Simulation summary

[WC] Co3Pt2 [P-3m1], -1.5% (0001) biaxial strain: net magnetization = 1.1 μ_B/atom
[r2SCAN+SOC] AgNNi3 [Pm-3m], +3% (001) biaxial strain: net magnetization = 0.2 μ_B/atom
[rev-vdW-DF2] Au5FeMnPt [Pmm2]: net magnetization = 0.9 μ_B/atom
[r2SCAN+rVV10] Ga3GeSbAs2 [Imm2]: net magnetization = 0.0 μ_B/atom
[DFT-HSE06] BaCeGe2 [Cmcm]: net magnetization = 0.4 μ_B/atom
[r2SCAN+U+rVV10] Ag3Cl8W [C222]: net magnetization = 0.1 μ_B/atom
[DFT-r2SCAN] Ca12O32OsV7 [P1] (remark: the magnetic order is undecided): net magnetization = 0.0 μ_B/atom
[DFT-r2SCAN] Cu6NbO8 [I422]: net magnetization = 0.0 μ_B/atom